DFT results

Ru₂Ir₃ [No. 15] by DFT (r2SCAN) → Bader partial charge averaged over Ru sites 0.28 e, Bader partial charge averaged over Ir sites -0.19 e
MgMnAs [No. 129] by DFT (r2SCAN) → Bader partial charge averaged over Mg sites 1.60 e, Bader partial charge averaged over Mn sites 0.29 e, Bader partial charge averaged over As sites -1.88 e
Ag12Te6Se [R-3] by DFT (r2SCAN) → Bader partial charge averaged over Ag sites 0.19 e, Bader partial charge averaged over Te sites -0.28 e, Bader partial charge averaged over Se sites -0.63 e
Ca₃BiTe [No. 64] by r²SCAN+rVV10 → Bader partial charge averaged over Ca sites 1.34 e, Bader partial charge averaged over Bi sites -2.04 e, Bader partial charge averaged over Te sites -1.59 e
YbNiSn [No. 62] by DFT (r2SCAN) → Bader partial charge averaged over Yb sites 1.36 e, Bader partial charge averaged over Ni sites -0.80 e, Bader partial charge averaged over Sn sites -0.56 e
CsHg2Np3Cl12 [C2/m] by r²SCAN+U → Bader partial charge averaged over Cs sites 0.87 e, Bader partial charge averaged over Hg sites 0.27 e, Bader partial charge averaged over Np sites 2.21 e, Bader partial charge averaged over Cl sites -0.67 e
K2AsTe2 [Pnma] by r²SCAN+rVV10 → Bader partial charge averaged over K sites 0.80 e, Bader partial charge averaged over As sites -0.05 e, Bader partial charge averaged over Te sites -0.78 e
Zr₂Rh₆C [No. 225] by DFT (r2SCAN) → Bader partial charge averaged over Zr sites 1.80 e, Bader partial charge averaged over Rh sites -0.49 e, Bader partial charge averaged over C sites -0.64 e